Computed values

| crystal | space group | case | method | result |
|---|---|---|---|---|
| La3Ni2Si3 | #63 | - | r2SCAN | energy above hull 53 meV/atom; cohesive energy 5.11 eV/atom; states at Fermi level 0.50 per eV per atom; unenhanced Sommerfeld coefficient 9.36 mJ/(mol K²); density 6.07 g/cm³ |
| Ir2Co3Ag | #156 | - | PBEsol+DMFT | electronic heat capacity coefficient γ 59.142 mJ/(mol K²) |
| Pd3Ni (100) surface | #139 | film 3.8 angstroms in thickness | PBEsol+DMFT | electronic heat capacity coefficient γ 44.20 mJ/(mol K²) |
| Ti3MnN | Cmcm | - | r2SCAN | energy above hull 61 meV/atom; cohesive energy 5.28 eV/atom; states at Fermi level 0.59 per eV per atom; unenhanced Sommerfeld coefficient 6.95 mJ/(mol K²); density 5.16 g/cm³ |
| AgBiIn4Se8 | #160 | - | r²SCAN+rVV10 | energy above hull 22 meV/atom; cohesive energy 3.27 eV/atom; states at Fermi level 0.03 per eV per atom; unenhanced Sommerfeld coefficient 0.8 mJ/(mol K²); density 6.16 g/cm³; formation energy with spin-orbit coupling -0.542 eV/atom |
| LaAgOSe | P4/nmm | - | r2SCAN | isochoric heat capacity (50 K) 38.0 J/(mol K); isochoric heat capacity (100 K) 64.8 J/(mol K); isochoric heat capacity (200 K) 85.2 J/(mol K); isochoric heat capacity (298 K) 92.0 J/(mol K); isochoric heat capacity (600 K) 97.6 J/(mol K); isochoric heat capacity (1000 K) 98.8 J/(mol K) |
| Pt2CuIn | #123 | - | r2SCAN | isochoric heat capacity (50 K) 42.0 J/(mol K); isochoric heat capacity (100 K) 76.0 J/(mol K); isochoric heat capacity (200 K) 92.8 J/(mol K); isochoric heat capacity (298 K) 96.4 J/(mol K); isochoric heat capacity (600 K) 98.8 J/(mol K); isochoric heat capacity (1000 K) 99.6 J/(mol K) |
| In4As3P | #215 | - | r²SCAN+rVV10 | vibrational entropy (50 K) 46.4 J/(mol K); vibrational entropy (100 K) 114.4 J/(mol K); vibrational entropy (200 K) 220.8 J/(mol K); vibrational entropy (298 K) 293.6 J/(mol K); vibrational entropy (600 K) 428.0 J/(mol K); vibrational entropy (1000 K) 529.6 J/(mol K) |